First-principles data

1. YCu2Sn2 (space group P4/nmm, no. 129): PET-OMat-S (machine-learned potential) volume of the unit cell 206.4 Å³, number of formula units Z 2, volume per atom 20.64 Å³
2. Rb2PdF3Br (space group Amm2, no. 38): DFT (LDA) volume of the unit cell (14 atoms) 281.3 Å³